DFT results

1. trigonal GePbCSn (space group P3m1): PET-OMAD-S (machine-learned potential) volume of the conventional unit cell 88.21 Å³, number of formula units Z 1
2. tetragonal BaCu2SnGe (space group P4/nmm): r2SCAN unit cell volume 215.6 Å³, number of formula units Z 2
3. monoclinic ScGaN2 (space group Cm): PBEsol cell volume V 197.9 Å³, number of formula units Z 4
4. wurtzite CdO (space group P63mc): r2SCAN unit cell volume (Z = 2) 64.99 Å³, volume per atom 16.25 Å³
5. trigonal Cs3RbK2Sb2 (space group P3m1): r2SCAN cell volume V 400.3 Å³, number of atoms in the cell 8, volume per atom 50.04 Å³
6. tetragonal ordered Hf0.25Zr0.75O2 (space group I-42m): PET-OMAD-S (machine-learned potential) unit cell volume (24 atoms) 264.7 Å³, volume per atom 11.03 Å³
7. Ta5In2C3 (space group R-3m): PBEsol unit cell volume (hexagonal axes, Z = 3) 431.2 Å³
8. CuGe2SnO5 (space group P3m1): rev-vdW-DF2 volume of the unit cell (9 atoms) 132.8 Å³, volume per atom 14.75 Å³
9. monoclinic LiGe2O3(OH)3 (space group Cm): r2SCAN cell volume V 200.2 Å³, number of atoms in the cell 24
10. trigonal cadmium fluorosulfate (CdS2O6F2) (space group P-3): r2SCAN+rVV10 volume of the conventional unit cell 157.0 Å³, number of formula units Z 1
11. HfPt2Si2 (space group I4/mmm): PBEsol conventional cell volume 156.9 Å³, number of formula units Z 2
12. HfGa3 (space group I4/mmm): PBE cell volume 276.2 Å³, number of formula units Z 4
13. monoclinic neodymium oxytungstate (Nd2WO6) (space group C2/c): r2SCAN unit cell volume 1009 Å³, number of formula units Z 8, volume per atom 14.01 Å³
14. LiAg2Ge (space group Fm-3m): AM05 volume of the conventional unit cell 250.0 Å³, number of formula units Z 4
15. rhombohedral BaSrSbI (space group R3m): PBEsol unit cell volume (hexagonal axes) 493.3 Å³, number of formula units Z 3
16. hexagonal Hf4AgC2S (space group P-6m2): r2SCAN unit cell volume (8 atoms) 126.6 Å³
17. triclinic NaTlS2O7 (space group P-1): r2SCAN volume of the unit cell (22 atoms) 322.3 Å³, volume per atom 14.65 Å³
18. monoclinic InGaO3 (space group C2/m): PBE cell volume 241.4 Å³, number of atoms in the cell 20
19. orthorhombic zinc titanium nitride (ZnTiN2) (space group Pmc21): r2SCAN+rVV10 conventional cell volume (Z = 2) 94.80 Å³, volume per atom 11.85 Å³
20. Ce3Ir2B2N3 (space group I4/mmm): r2SCAN volume of the unit cell 287.2 Å³, number of atoms in the cell 20, volume per atom 14.36 Å³
21. hexagonal titanium(IV) oxide (TiO2) (space group P6222): vdW-DF-cx unit-cell volume (9 atoms) 174.3 Å³
22. LaBiOSe2 (space group R-3m): HSE06+D3 unit cell volume (hexagonal axes) 711.0 Å³, number of atoms in the cell 30, volume per atom 23.70 Å³
23. monoclinic Zr3Ti3C4 (space group C2): PBEsol conventional cell volume 268.6 Å³, number of formula units Z 2
24. monoclinic Ta3Nb3PN5 (space group C2): PET-OMAD-S (machine-learned potential) unit cell volume 276.9 Å³, number of atoms in the cell 24
25. ZrNi2Si (space group P63/mmc): r2SCAN unit-cell volume (Z = 2) 109.8 Å³
26. orthorhombic Fe5CoPd3Pt (space group Pmm2): r2SCAN unit cell volume (10 atoms) 133.6 Å³
27. AuGaS2 (space group I-42d): HSE06 cell volume 340.6 Å³, number of formula units Z 4
28. orthorhombic CdAsP (space group I212121): PET-OMAD-S (machine-learned potential) unit cell volume (Z = 4) 278.2 Å³
29. chalcopyrite AgGaS2 (space group I-42d): HSE06 unit-cell volume (Z = 4) 347.6 Å³
30. hexagonal Li4Ca3 (space group P-6m2): vdW-DF-cx cell volume 218.1 Å³, number of atoms in the cell 7
31. orthorhombic ScYPtGa (space group Amm2): r2SCAN conventional cell volume (8 atoms) 168.4 Å³
32. hexagonal BiTeF (space group P63mc): LDA unit cell volume 152.5 Å³, number of atoms in the cell 6